Ba2Pt3NbO12 (space group C2); r2SCAN meta-GGA; orbital-resolved DOS at E$_F$ for Ba 5d (eV⁻¹ per Ba atom): 0.033; orbital-resolved DOS at E$_F$ for Pt 5d (eV⁻¹ per Pt atom): 0.35; orbital-resolved DOS at E$_F$ for Nb 4d (eV⁻¹ per Nb atom): 0.017; orbital-resolved DOS at E$_F$ for O 2p (eV⁻¹ per O atom): 0.19
Cr$_2$MnO$_8$V (space group Cmmm, orthorhombic); r2SCAN+U; orbital-resolved DOS at E$_F$ for Mn 3d (eV⁻¹ per Mn atom): 0.043; orbital-resolved DOS at E$_F$ for Cr 3d (eV⁻¹ per Cr atom): 0.46; orbital-resolved DOS at E$_F$ for V 3d (eV⁻¹ per V atom): 0.082; orbital-resolved DOS at E$_F$ for O 2p (eV⁻¹ per O atom): 0.13
Co$_2$GaIn$_2$Sc$_5$ (space group P4/mbm, tetragonal); r2SCAN meta-GGA; orbital-resolved DOS at E$_F$ for Sc 3d (eV⁻¹ per Sc atom): 0.66; orbital-resolved DOS at E$_F$ for Co 3d (eV⁻¹ per Co atom): 0.22; orbital-resolved DOS at E$_F$ for In 5s (eV⁻¹ per In atom): 0.027; orbital-resolved DOS at E$_F$ for In 5p (eV⁻¹ per In atom): 0.34; orbital-resolved DOS at E$_F$ for Ga 4s (eV⁻¹ per Ga atom): 0.015; orbital-resolved DOS at E$_F$ for Ga 4p (eV⁻¹ per Ga atom): 0.53
Pd$_5$Pt$_5$Y$_2$ (space group Pmmm, orthorhombic); r2SCAN meta-GGA; orbital-resolved DOS at E$_F$ for Y 4d (eV⁻¹ per Y atom): 0.21; orbital-resolved DOS at E$_F$ for Pd 4d (eV⁻¹ per Pd atom): 0.69; orbital-resolved DOS at E$_F$ for Pt 5d (eV⁻¹ per Pt atom): 0.86
MoZnAl2 (space group I4/mmm); r2SCAN meta-GGA; orbital-resolved DOS at E$_F$ for Mo 4d (eV⁻¹ per Mo atom): 0.19; orbital-resolved DOS at E$_F$ for Zn 3d (eV⁻¹ per Zn atom): 0.007; orbital-resolved DOS at E$_F$ for Al 3p (eV⁻¹ per Al atom): 0.032
BaCrS$_2$ (space group P4/nmm, tetragonal); r2SCAN meta-GGA; orbital-resolved DOS at E$_F$ for Ba 5d (eV⁻¹ per Ba atom): 0.011; orbital-resolved DOS at E$_F$ for Cr 3d (eV⁻¹ per Cr atom): 0.23; orbital-resolved DOS at E$_F$ for S 3p (eV⁻¹ per S atom): 0.037
Ag$_2$CoMg$_8$ (space group Immm, orthorhombic); r2SCAN meta-GGA; orbital-resolved DOS at E$_F$ for Co 3d (eV⁻¹ per Co atom): 0.78; orbital-resolved DOS at E$_F$ for Ag 4d (eV⁻¹ per Ag atom): 0.019
Cs3Ga2S4 (space group C2/c); r2SCAN+rVV10; orbital-resolved DOS at E$_F$ for Ga 4s (eV⁻¹ per Ga atom): 0.30; orbital-resolved DOS at E$_F$ for Ga 4p (eV⁻¹ per Ga atom): 0.087; orbital-resolved DOS at E$_F$ for S 3p (eV⁻¹ per S atom): 0.14
Hf2Ni2Ir2ZnAl (space group P-4m2); r2SCAN meta-GGA; orbital-resolved DOS at E$_F$ for Hf 5d (eV⁻¹ per Hf atom): 0.43; orbital-resolved DOS at E$_F$ for Ni 3d (eV⁻¹ per Ni atom): 0.61; orbital-resolved DOS at E$_F$ for Ir 5d (eV⁻¹ per Ir atom): 0.34; orbital-resolved DOS at E$_F$ for Zn 3d (eV⁻¹ per Zn atom): 0.007; orbital-resolved DOS at E$_F$ for Al 3p (eV⁻¹ per Al atom): 0.28
AlLa$_2$Mg (space group P4/mmm, tetragonal); r2SCAN meta-GGA; orbital-resolved DOS at E$_F$ for La 5d (eV⁻¹ per La atom): 1.21; orbital-resolved DOS at E$_F$ for La 4f (eV⁻¹ per La atom): 0.12; orbital-resolved DOS at E$_F$ for Al 3p (eV⁻¹ per Al atom): 0.36
Mn$_4$Sn$_7$Tm$_4$ (space group I4/mmm, tetragonal); r2SCAN meta-GGA; orbital-resolved DOS at E$_F$ for Tm 5d (eV⁻¹ per Tm atom): 0.39; orbital-resolved DOS at E$_F$ for Mn 3d (eV⁻¹ per Mn atom): 0.36; orbital-resolved DOS at E$_F$ for Sn 5s (eV⁻¹ per Sn atom): 0.029; orbital-resolved DOS at E$_F$ for Sn 5p (eV⁻¹ per Sn atom): 0.16
Ge$_3$PSc$_8$Se$_4$ (space group R$\bar{3}$m, rhombohedral); r2SCAN meta-GGA; orbital-resolved DOS at E$_F$ for Sc 3d (eV⁻¹ per Sc atom): 0.29; orbital-resolved DOS at E$_F$ for Ge 4s (eV⁻¹ per Ge atom): 0.001; orbital-resolved DOS at E$_F$ for Ge 4p (eV⁻¹ per Ge atom): 0.10; orbital-resolved DOS at E$_F$ for P 3p (eV⁻¹ per P atom): 0.036; orbital-resolved DOS at E$_F$ for Se 4p (eV⁻¹ per Se atom): 0.043
Ni3Rh3Zn (space group R-3); r2SCAN meta-GGA; orbital-resolved DOS at E$_F$ for Ni 3d (eV⁻¹ per Ni atom): 0.84; orbital-resolved DOS at E$_F$ for Rh 4d (eV⁻¹ per Rh atom): 1.02; orbital-resolved DOS at E$_F$ for Zn 3d (eV⁻¹ per Zn atom): 0.019
Rh$_5$Ta$_4$Zn (space group P4/mmm, tetragonal); r2SCAN meta-GGA; orbital-resolved DOS at E$_F$ for Ta 5d (eV⁻¹ per Ta atom): 1.02; orbital-resolved DOS at E$_F$ for Rh 4d (eV⁻¹ per Rh atom): 0.44; orbital-resolved DOS at E$_F$ for Zn 3d (eV⁻¹ per Zn atom): 0.014
CuSi$_3$Sr$_2$ (space group Fmmm, orthorhombic); r2SCAN meta-GGA; orbital-resolved DOS at E$_F$ for Sr 4d (eV⁻¹ per Sr atom): 0.14; orbital-resolved DOS at E$_F$ for Cu 3d (eV⁻¹ per Cu atom): 0.029; orbital-resolved DOS at E$_F$ for Si 3p (eV⁻¹ per Si atom): 0.12
Ga$_9$SnY$_2$ (space group P4/mmm, tetragonal); r2SCAN meta-GGA; orbital-resolved DOS at E$_F$ for Y 4d (eV⁻¹ per Y atom): 0.53; orbital-resolved DOS at E$_F$ for Ga 4s (eV⁻¹ per Ga atom): 0.11; orbital-resolved DOS at E$_F$ for Ga 4p (eV⁻¹ per Ga atom): 0.29; orbital-resolved DOS at E$_F$ for Sn 5s (eV⁻¹ per Sn atom): 0.086; orbital-resolved DOS at E$_F$ for Sn 5p (eV⁻¹ per Sn atom): 0.32
Ba2SrSnN (space group P4/mmm); r2SCAN+rVV10; orbital-resolved DOS at E$_F$ for Ba 5d (eV⁻¹ per Ba atom): 0.36; orbital-resolved DOS at E$_F$ for Sr 4d (eV⁻¹ per Sr atom): 0.26; orbital-resolved DOS at E$_F$ for Sn 5s (eV⁻¹ per Sn atom): 0.009; orbital-resolved DOS at E$_F$ for Sn 5p (eV⁻¹ per Sn atom): 1.54; orbital-resolved DOS at E$_F$ for N 2p (eV⁻¹ per N atom): 0.31
Au$_4$Sc$_3$Si$_2$ (space group C2/m, monoclinic); r2SCAN meta-GGA; orbital-resolved DOS at E$_F$ for Sc 3d (eV⁻¹ per Sc atom): 0.67; orbital-resolved DOS at E$_F$ for Au 5d (eV⁻¹ per Au atom): 0.076; orbital-resolved DOS at E$_F$ for Si 3p (eV⁻¹ per Si atom): 0.24
Ga$_2$ScSr (space group P4/mmm, tetragonal); r2SCAN meta-GGA; orbital-resolved DOS at E$_F$ for Sr 4d (eV⁻¹ per Sr atom): 0.34; orbital-resolved DOS at E$_F$ for Sc 3d (eV⁻¹ per Sc atom): 0.73; orbital-resolved DOS at E$_F$ for Ga 4s (eV⁻¹ per Ga atom): 0.057; orbital-resolved DOS at E$_F$ for Ga 4p (eV⁻¹ per Ga atom): 0.36
Ba4IrAu (space group I4/mcm); r2SCAN meta-GGA; orbital-resolved DOS at E$_F$ for Ba 5d (eV⁻¹ per Ba atom): 0.49; orbital-resolved DOS at E$_F$ for Ir 5d (eV⁻¹ per Ir atom): 0.16; orbital-resolved DOS at E$_F$ for Au 5d (eV⁻¹ per Au atom): 0.020
Al$_4$Si$_6$Y$_3$ (space group P$\bar{3}$m1, trigonal); r2SCAN meta-GGA; orbital-resolved DOS at E$_F$ for Y 4d (eV⁻¹ per Y atom): 0.52; orbital-resolved DOS at E$_F$ for Al 3p (eV⁻¹ per Al atom): 0.12; orbital-resolved DOS at E$_F$ for Si 3p (eV⁻¹ per Si atom): 0.14
CGeMnSc$_2$ (space group P4/mmm, tetragonal); r2SCAN meta-GGA; orbital-resolved DOS at E$_F$ for Sc 3d (eV⁻¹ per Sc atom): 0.23; orbital-resolved DOS at E$_F$ for Mn 3d (eV⁻¹ per Mn atom): 0.13; orbital-resolved DOS at E$_F$ for Ge 4s (eV⁻¹ per Ge atom): 0.008; orbital-resolved DOS at E$_F$ for Ge 4p (eV⁻¹ per Ge atom): 0.087; orbital-resolved DOS at E$_F$ for C 2p (eV⁻¹ per C atom): 0.029
Mn$_3$Ni$_{12}$Ta (space group P4/mmm, tetragonal); r2SCAN meta-GGA; orbital-resolved DOS at E$_F$ for Ta 5d (eV⁻¹ per Ta atom): 0.44; orbital-resolved DOS at E$_F$ for Mn 3d (eV⁻¹ per Mn atom): 0.23; orbital-resolved DOS at E$_F$ for Ni 3d (eV⁻¹ per Ni atom): 0.52
Y5SbTe4 (space group I4/mmm); r2SCAN+rVV10; orbital-resolved DOS at E$_F$ for Y 4d (eV⁻¹ per Y atom): 0.74; orbital-resolved DOS at E$_F$ for Sb 5s (eV⁻¹ per Sb atom): 0.005; orbital-resolved DOS at E$_F$ for Sb 5p (eV⁻¹ per Sb atom): 0.059; orbital-resolved DOS at E$_F$ for Te 5s (eV⁻¹ per Te atom): 0.007; orbital-resolved DOS at E$_F$ for Te 5p (eV⁻¹ per Te atom): 0.082